First-principles data

Formula; Space group; Method; Unit cell volume [Å³]; Number of atoms in the cell
Bi3AsTe3; P21/m; r2SCAN+rVV10; 467.9; 14